Simulation summary

Task: estimate the r2SCAN+SOC result for AgMg<sub>2</sub>InSe<sub>4</sub> in I-42m.
Answer: valence-band Δ<sub>SO</sub> 0.22 eV, VB spin splitting 1 meV, valence-band spin-splitting strength α<sub>v</sub> 0.10 eV Å and conduction-band spin splitting Δ<sub>c</sub> 0.00 meV

Q: What does r2SCAN+SOC give for CuPt-ordered Ga<sub>2</sub>AsP in R3m?
A: The valence-band Δ<sub>SO</sub> is 0.23 eV, the VB spin splitting is 0.00 meV, the conduction-band spin splitting Δ<sub>c</sub> is 0.00 meV and the CB spin-splitting coefficient α is 0.06 eV Å.

Task: estimate the r2SCAN+SOC result for lanthanum fluoride selenide in P6<sub>3</sub>/mmc.
Answer: valence-band Δ<sub>SO</sub> 0.44 eV, VB spin splitting 0.00 meV, valence-band spin-splitting strength α<sub>v</sub> 0.00 eV Å, conduction-band spin splitting Δ<sub>c</sub> 0.00 meV and CB spin-splitting coefficient α 0.00 eV Å

Task: estimate the r2SCAN+SOC result for Li<sub>2</sub>BrCl in P3m1.
Answer: valence-band Δ<sub>SO</sub> 0.43 eV, VB spin splitting 0.00 meV and conduction-band spin splitting Δ<sub>c</sub> 0.00 meV

Task: estimate the r2SCAN+SOC result for Sr<sub>2</sub>ZrTiO<sub>6</sub> in Fm-3m.
Answer: valence-band Δ<sub>SO</sub> 0.018 eV, VB spin splitting 0.00 meV, valence-band spin-splitting strength α<sub>v</sub> 0.00 eV Å, conduction-band spin-orbit splitting Δ<sub>SO</sub> 0.041 eV and conduction-band spin splitting Δ<sub>c</sub> 0.00 meV